Computed values

AgBaNaH4 in P3m1, #156
functional: DFT (r2SCAN)
mean Bader charge (Na): 0.83 e
mean Bader charge (Ba): 1.45 e
mean Bader charge (Ag): -0.06 e
mean Bader charge (H): -0.56 e

cubic ZrRu(110)/trigonal ZrS2(0001) junction
functional: r2SCAN+rVV10
remark: this method failed a lab check: work of separation
work of separation: 2.17 J/m²

Zn2Mg7 in P-3m1, #164
functional: DFT (r2SCAN)
plasma frequency: 6.92 eV
rms Fermi velocity: 10.1 ×10⁵ m/s
resistivity times mean free path: 10.8 ×10⁻¹⁶ Ω m²
lowest plasma frequency: 6.76 eV
highest plasma frequency: 7.00 eV
resistivity times mean free path along best axis: 10.5 ×10⁻¹⁶ Ω m²

W5Ti4 in P-3m1, #164, +2% equibiaxial strain in (10-10), other strain components zero
functional: HSE03
density of states within about 0.2 eV of the Fermi level: 1.023 states/eV per atom
energy relative to the unstrained cell: 17.30 meV/atom
mean in-plane stress, positive in tension: 8.208 GPa